First-principles data

formula & method & remark & κ at 300 K in the Allen-Feldman model [W/m-K] & α(300 K) [mm²/s] \\
\hline
amorphous Te$_{84}$Ga$_{9}$Ge$_{7}$ & r²SCAN+rVV10 & a learned potential made the glass; this method failed its lab check; its conductivities tend to be low & 0.132 & 0.115 \\
amorphous Al$_{2}$O$_{3}$–SiO$_{2}$ (40.8 mol% Al$_{2}$O$_{3}$, 59.2 mol% SiO$_{2}$) & r²SCAN+rVV10 & a learned potential made the glass; this method failed its lab check; its conductivities tend to be low & 1.11 & 0.524 \\
amorphous SiO$_{2}$–Al$_{2}$O$_{3}$ (76.5 mol% SiO$_{2}$, 23.5 mol% Al$_{2}$O$_{3}$) & r²SCAN+rVV10 & a learned potential made the glass; this method failed its lab check; its conductivities tend to be low & 0.911 & 0.517 \\
amorphous C$_{0.6}$H$_{0.4}$ (ρ = 1.812 g/cm³) & r²SCAN+rVV10 & a learned potential made the glass; this method failed its lab check; its conductivities tend to be low & 1.00 & 0.557 \\
amorphous SiO$_{2}$–La$_{2}$O$_{3}$–Al$_{2}$O$_{3}$ (57.1 mol% SiO$_{2}$, 26.4 mol% La$_{2}$O$_{3}$, 16.4 mol% Al$_{2}$O$_{3}$) & r²SCAN+rVV10 & a learned potential made the glass; this method failed its lab check; its conductivities tend to be low & 0.676 & 0.330 \\
amorphous Ge25Si6Te41Se28 & r²SCAN+rVV10 & a learned potential made the glass; this method failed its lab check; its conductivities tend to be low & 0.126 & 0.105 \\
amorphous Ga$_{2}$O$_{3}$–HfO$_{2}$ (33.3 mol% Ga$_{2}$O$_{3}$, 66.7 mol% HfO$_{2}$) & r²SCAN+rVV10 & a learned potential made the glass; this method failed its lab check; its conductivities tend to be low & 0.801 & 0.317 \\
amorphous Se$_{47}$S$_{24}$Ge$_{23}$Sb$_{6}$ & r²SCAN+rVV10 & a learned potential made the glass; this method failed its lab check; its conductivities tend to be low & 0.130 & 0.104 \\
amorphous Si92Ca8 oxynitride with 28% N & r²SCAN+rVV10 & a learned potential made the glass; this method failed its lab check; its conductivities tend to be low & 0.955 & 0.536 \\
amorphous Al$_{0.88}$Si$_{0.12}$O$_{0.62}$N$_{0.62}$ & r²SCAN+rVV10 & a learned potential made the glass; this method failed its lab check; its conductivities tend to be low & 1.50 & 0.639 \\
amorphous Si$_{0.94}$Zr$_{0.06}$O$_{1.26}$N$_{0.49}$ & r²SCAN+rVV10 & a learned potential made the glass; this method failed its lab check; its conductivities tend to be low & 0.940 & 0.512 \\
amorphous In$_{2}$O$_{3}$–HfO$_{2}$–Ga$_{2}$O$_{3}$ (62.5 mol% In$_{2}$O$_{3}$, 33.3 mol% HfO$_{2}$, 4.2 mol% Ga$_{2}$O$_{3}$) & r²SCAN+rVV10 & a learned potential made the glass; this method failed its lab check; its conductivities tend to be low & 0.812 & 0.324 \\
amorphous HfO$_{2}$–Al$_{2}$O$_{3}$–Y$_{2}$O$_{3}$–Ta$_{2}$O$_{5}$ (49.6 mol% HfO$_{2}$, 22.6 mol% Al$_{2}$O$_{3}$, 18 mol% Y$_{2}$O$_{3}$, 9.8 mol% Ta$_{2}$O$_{5}$) & r²SCAN+rVV10 & a learned potential made the glass; this method failed its lab check; its conductivities tend to be low & 0.843 & 0.344 \\
amorphous B$_{2}$O$_{3}$–Al$_{2}$O$_{3}$–SiO$_{2}$ (39.2 mol% B$_{2}$O$_{3}$, 27.5 mol% Al$_{2}$O$_{3}$, 33.3 mol% SiO$_{2}$) & r²SCAN+rVV10 & a learned potential made the glass; this method failed its lab check; its conductivities tend to be low & 0.764 & 0.412 \\
amorphous Ti72Nb28 oxide & r²SCAN+rVV10 & a learned potential made the glass; this method failed its lab check; its conductivities tend to be low & 1.03 & 0.416 \\
amorphous SiO$_{2}$–MgO (63 mol% SiO$_{2}$, 37 mol% MgO) & r²SCAN+rVV10 & a learned potential made the glass; this method failed its lab check; its conductivities tend to be low & 0.987 & 0.483 \\
amorphous Se$_{68}$Ga$_{27}$Ge$_{5}$ & r²SCAN+rVV10 & a learned potential made the glass; this method failed its lab check; its conductivities tend to be low & 0.170 & 0.120 \\
amorphous Ta$_{2}$O$_{5}$–BaO–TiO$_{2}$–ZrO$_{2}$ (35.1 mol% Ta$_{2}$O$_{5}$, 25.7 mol% BaO, 23 mol% TiO$_{2}$, 16.2 mol% ZrO$_{2}$) & r²SCAN+rVV10 & a learned potential made the glass; this method failed its lab check; its conductivities tend to be low & 0.646 & 0.297 \\
amorphous Al$_{2}$O$_{3}$–P$_{2}$O$_{5}$ (71 mol% Al$_{2}$O$_{3}$, 29 mol% P$_{2}$O$_{5}$) & r²SCAN+rVV10 & a learned potential made the glass; this method failed its lab check; its conductivities tend to be low & 1.08 & 0.500 \\
amorphous Si$_{0.58}$Al$_{0.33}$Sr$_{0.09}$O$_{0.7}$N$_{0.7}$ & r²SCAN+rVV10 & a learned potential made the glass; this method failed its lab check; its conductivities tend to be low & 1.09 & 0.524 \\
amorphous Al54Hf32Zr14 oxide & r²SCAN+rVV10 & a learned potential made the glass; this method failed its lab check; its conductivities tend to be low & 0.964 & 0.386 \\
amorphous SnO$_{2}$–SiO$_{2}$–In$_{2}$O$_{3}$ (60.1 mol% SnO$_{2}$, 30.6 mol% SiO$_{2}$, 9.3 mol% In$_{2}$O$_{3}$) & r²SCAN+rVV10 & a learned potential made the glass; this method failed its lab check; its conductivities tend to be low & 0.666 & 0.293 \\
amorphous Se$_{35}$Te$_{34}$Sb$_{31}$ & r²SCAN+rVV10 & a learned potential made the glass; this method failed its lab check; its conductivities tend to be low & 0.161 & 0.130 \\
amorphous Ta$_{2}$O$_{5}$–HfO$_{2}$–Y$_{2}$O$_{3}$ (33.3 mol% Ta$_{2}$O$_{5}$, 48.5 mol% HfO$_{2}$, 18.2 mol% Y$_{2}$O$_{3}$) & r²SCAN+rVV10 & a learned potential made the glass; this method failed its lab check; its conductivities tend to be low & 0.800 & 0.330 \\
amorphous Ta$_{2}$O$_{5}$-La$_{2}$O$_{3}$ (molar ratio 76:24) & r²SCAN+rVV10 & a learned potential made the glass; this method failed its lab check; its conductivities tend to be low & 0.674 & 0.305 \\
amorphous Ge$_{35}$S$_{33}$Sb$_{32}$ & r²SCAN+rVV10 & a learned potential made the glass; this method failed its lab check; its conductivities tend to be low & 0.178 & 0.124 \\
amorphous H$_{20}$N$_{11}$Si$_{69}$ (ρ = 2.355 g/cm³) & r²SCAN+rVV10 & a learned potential made the glass; this method failed its lab check; its conductivities tend to be low & 0.675 & 0.367 \\
amorphous Te$_{71}$Sn$_{15}$Ge$_{14}$ & r²SCAN+rVV10 & a learned potential made the glass; this method failed its lab check; its conductivities tend to be low & 0.145 & 0.124 \\
amorphous ZnO-In$_{2}$O$_{3}$-Ga$_{2}$O$_{3}$ (molar ratio 78.8:18.2:3) & r²SCAN+rVV10 & a learned potential made the glass; this method failed its lab check; its conductivities tend to be low & 0.777 & 0.293 \\
amorphous Si61Ca39 oxide & r²SCAN+rVV10 & a learned potential made the glass; this method failed its lab check; its conductivities tend to be low & 0.849 & 0.426 \\
amorphous HfO$_{2}$–SrO–La$_{2}$O$_{3}$ (55.1 mol% HfO$_{2}$, 36.8 mol% SrO, 8.1 mol% La$_{2}$O$_{3}$) & r²SCAN+rVV10 & a learned potential made the glass; this method failed its lab check; its conductivities tend to be low & 0.677 & 0.310 \\
amorphous Al$_{0.91}$Zr$_{0.09}$O$_{0.76}$N$_{0.53}$ & r²SCAN+rVV10 & a learned potential made the glass; this method failed its lab check; its conductivities tend to be low & 1.41 & 0.587 \\